{"formula": "GeSc2S2Te2", "sg": "Imm2", "case": "[010] axis strained uniaxially by -0.75%", "xc": "DFT-PBEsol", "energy relative to the unstrained cell [meV/atom]": 0.647, "uniaxial stress, positive in tension [GPa]": -1.174}
{"formula": "mercury zinc sulfide (Hg2Zn3S5)", "sg": "R3m", "case": "uniaxial strain ∥ [1-100]: -3%, transverse dimensions constant", "xc": "DFT-PBEsol", "energy relative to the unstrained cell [meV/atom]": 6.347, "uniaxial stress, positive in tension [GPa]": -2.998}
{"formula": "intermetallic Fe2Co2Ni", "sg": "R3m", "case": "-1.2% equibiaxial strain in (0001)", "xc": "SevenNet-l3i5 (machine-learned potential)", "energy relative to the unstrained cell [meV/atom]": 4.854, "mean in-plane stress, positive in tension [GPa]": -5.923}
{"formula": "Sc3Ni2Cu", "sg": "P-3m1", "case": "-2.4% biaxial strain in the (0001) plane, other dimensions held", "xc": "PET-OMAD-S (machine-learned potential)", "energy relative to the unstrained cell [meV/atom]": 14.94, "mean in-plane stress, positive in tension [GPa]": -6.737}